Simulation summary

We ran r2SCAN on BaRhInSn (R3m, rhombohedral) and found that its L* value is 74, its CIELAB a* (+ red, − green) is 2, its b* (CIELAB color) is 16 and its C* value in CIELAB color space is 16.
We ran r2SCAN on Ir2ZrGa (I4/mmm) and found that its L* value is 74, its CIELAB a* (+ red, − green) is 2, its b* (CIELAB color) is -6 and its C* value in CIELAB color space is 6.
We ran r2SCAN on Cu4Au4Ge (I4/mmm, tetragonal) and found that its L* value is 86, its CIELAB a* (+ red, − green) is 2, its b* (CIELAB color) is 7 and its C* value in CIELAB color space is 7.
When Co2NiInN (P4/mmm) is calculated with r2SCAN, the L* value is 72, the CIELAB a* (+ red, − green) is -1, the b* (CIELAB color) is 5 and the C* value in CIELAB color space is 5.